DFT-r2SCAN run on La₂Ni₃Al₅ (#72) finished: shortest Ni–Al distance = 2.43 Å, shortest La–Ni distance = 3.07 Å
r2SCAN+rVV10 run on C₁₄H₈N₆S₂ (#2) finished: shortest C–H distance = 1.08 Å, shortest C–N distance = 1.33 Å, shortest N–S distance = 1.61 Å
r2SCAN+U run on Ba2V2F11 (P32) finished: shortest V–F distance = 1.76 Å, shortest Ba–F distance = 2.52 Å
DFT-r2SCAN run on Cs₂KCmF₆ (#2) finished: Cm–F nearest-neighbor distance = 2.27 Å, shortest K–F distance = 2.59 Å, shortest Cs–F distance = 3.05 Å
DFT-r2SCAN run on NH₄ZrSnF₇ (#53) finished: shortest N–H distance = 1.02 Å, shortest H–F distance = 1.75 Å, shortest Zr–F distance = 2.04 Å, shortest Sn–F distance = 2.12 Å
r2SCAN+rVV10 run on Sr₂Sc₂Bi₂As (#139) finished: shortest Sc–As distance = 2.52 Å, shortest Sr–As distance = 2.99 Å, shortest Sc–Bi distance = 3.30 Å
DFT-r2SCAN run on FeB-type HfSi finished: smallest silicon–silicon separation d_min = 2.45 Å, shortest Hf–Si distance = 2.70 Å
DFT-r2SCAN run on Zn3TeO6 (R3) finished: shortest Te–O distance = 1.92 Å, shortest Zn–O distance = 1.99 Å
DFT-r2SCAN run on Y₂Ni₂Ag₃ (#65) finished: smallest nickel–nickel separation d_min = 2.35 Å, shortest Ni–Ag distance = 2.74 Å, smallest silver–silver separation d_min = 2.76 Å, shortest Y–Ni distance = 2.79 Å
r2SCAN+U run on Mn₂O₃ (#148) finished: shortest Mn–O distance = 1.89 Å
r2SCAN+rVV10 run on C8H20Cl4N2Pb (P21/c) finished: shortest N–H distance = 1.03 Å, shortest H–C distance = 1.09 Å, shortest H–Cl distance = 2.14 Å, shortest Pb–Cl distance = 2.86 Å
r2SCAN+U run on SrNiIrO₆ (#149) finished: shortest Ni–O distance = 1.87 Å, shortest Ir–O distance = 1.92 Å, shortest Sr–O distance = 2.50 Å
DFT-r2SCAN run on La2Zn5Sn (Cmcm) finished: smallest zinc–zinc separation d_min = 2.56 Å, shortest Zn–Sn distance = 2.68 Å, shortest La–Zn distance = 3.16 Å
DFT-r2SCAN run on Ag₈In₂Al (#12) finished: shortest Ag–Al distance = 2.68 Å, smallest silver–silver separation d_min = 2.80 Å, shortest Ag–In distance = 2.83 Å
r2SCAN+rVV10 run on C₈H₂₂MnSi₂ (#2) finished: shortest C–H distance = 1.09 Å, shortest Si–C distance = 1.87 Å, shortest Mn–C distance = 2.16 Å
r2SCAN+rVV10 run on K3NpS4 (P2/c) finished: shortest Np–S distance = 2.56 Å, shortest K–S distance = 3.03 Å